{"formula": "lapieite (CuNiSbS3)", "case": "point defect Cu_Ni", "xc": "HSE06 hybrid DFT", "transition level above valence band (+1/0) [eV]": 0.14, "transition level below conduction band (+1/0) [eV]": 1.28, "transition level above valence band (0/-1) [eV]": 0.97, "transition level below conduction band (0/-1) [eV]": 0.45}
{"formula": "Rb3BaAc2O6 (rubidium barium actinium oxide)", "sg": "C2/m", "xc": "HSE06 hybrid DFT", "calculated least direct gap [eV]": 0.15}
{"formula": "SrCrThN4", "sg": "P21/m", "xc": "r2SCAN meta-GGA", "formation energy [eV per atom]": -1.2}
{"formula": "L12 Fe3Al", "sg": "Pm-3m", "expt.": "Fe3Al (Fm-3m): ordered moment 2.2 μB (for Fe, Fe site with eight Fe neighbours), saturation magnetisation 1.1 T (293 K)", "xc": "r2SCAN meta-GGA", "largest atomic moment [μB]": 2.58, "magnetisation [T]": 1.74, "size of the spin polarisation at Fermi level [%]": 47, "lead of parallel spins over the best other order [meV per magnetic atom]": 136}